Computed values

At the r2SCAN+rVV10 level, Hg2O (P21/c) shows a unit cell volume of 227.5 Å³ and a number of atoms in the cell of 12.

According to TM, TlLiC (F-43m) has a volume of the conventional unit cell (Z = 4) of 168.4 Å³.

According to r2SCAN+rVV10, CoLiAsO4 (Pnma) has a unit-cell volume (Z = 4) of 297.6 Å³.

According to r2SCANh, Ba3Li4Ge2N6 (C2/m) has a volume of the unit cell of 421.8 Å³ and a number of formula units Z of 2.

According to DFT-PBEsol, spinel Al2CdS4 (Fd-3m) has a unit-cell volume of 1078 Å³ and a number of atoms in the cell of 56.

According to SevenNet-0 (machine-learned potential), MnWTi (I4mm) (remark: doubtful: it relaxed to a cell whose proportions differ from the given one's by over 8%) has a cell volume of 85.43 Å³ and a number of formula units Z of 2.

According to r2SCAN+rVV10, Be2GeSiAs4 (I-4) has a unit-cell volume of 306.9 Å³ and a number of formula units Z of 2.

At the SCAN level, RhNb (P4/mmm) shows a unit cell volume of 31.06 Å³ and a number of atoms in the cell of 2.

According to DFT-PBE, Pd6GeSi2 (P-6) has a unit cell volume of 133.2 Å³ and a number of formula units Z of 1.

According to DFT-r2SCAN, RuCoTaSc (F-43m) has a volume of the conventional unit cell of 247.0 Å³ and a number of formula units Z of 4.

At the DFT-PBEsol level, MoCrTa4Ti4 (P-1) shows a unit cell volume (Z = 1) of 162.2 Å³.

According to DFT-r2SCAN, ScCa2O3 (Immm) has a unit cell volume (12 atoms) of 151.6 Å³.

At the SevenNet-l3i5 (machine-learned potential) level, MoCr6Nb (P4/mmm) shows a cell volume V of 103.5 Å³ and a number of formula units Z of 1.

At the DFT (LDA) level, Nb2LuLaO8 (C2) shows a unit-cell volume (24 atoms) of 293.8 Å³.

At the r2SCAN+U level, SrV4O10 (P-1) shows a cell volume of 385.5 Å³ and a number of atoms in the cell of 30.

At the HSEsol level, La3SbSe3 (Pnma) shows a cell volume of 841.1 Å³ and a number of atoms in the cell of 28.

At the DFT-r2SCAN level, ordered Ga0.5Al1.5O3 (R3) shows a conventional cell volume (hexagonal axes, 30 atoms) of 263.1 Å³.

At the DFT-r2SCAN level, CaHoFe2O6 (Pmn21) shows a unit-cell volume of 217.2 Å³ and a number of atoms in the cell of 20.

According to DFT-r2SCAN, Pt2CoMg (I4/mmm) has a volume of the conventional unit cell (Z = 2) of 115.5 Å³.

At the DFT-PBEsol level, AgYSrSeTe2 (Cmcm) shows a cell volume V (24 atoms) of 662.1 Å³.

At the r2SCAN+U level, gamma-MnO2 (C2/m) shows a volume of the unit cell of 174.4 Å³, a number of formula units Z of 6 and a volume per atom of 9.690 Å³.

At the DFT-r2SCAN level, SnRhNiLaSb (P4/nmm) shows a unit-cell volume (10 atoms) of 209.6 Å³.

According to DFT-HSE06, ReAgKBr6 (P312) has a unit cell volume of 313.3 Å³ and a number of atoms in the cell of 9.

According to DFT-r2SCAN, Ru2Fe3Na5O10 (C2/m) has a volume of the conventional unit cell of 423.2 Å³ and a number of atoms in the cell of 40.